Computed values

Na$_{3}$O$_{4}$F in I4/mmm
functional: SevenNet-l3i5 (machine-learned potential)
lowest optical phonon at the zone centre (negative if imaginary): -132.2 cm⁻¹

ZrV$_{2}$C$_{2}$ in R$\bar{3}$m
functional: HSE06 hybrid DFT
lowest optical phonon at the zone centre (negative if imaginary): 137.0 cm⁻¹

In2Ga2S3Se in P3m1, at 4.5 GPa
functional: rVV10
lowest optical phonon at the zone centre (negative if imaginary): 31.22 cm⁻¹

Hg$_{2}$MgZn$_{3}$S$_{6}$ in Cm, strained +2.25% in shear between [001] and [010]
functional: HSE06 hybrid DFT
lowest optical phonon at the zone centre (negative if imaginary): 26.17 cm⁻¹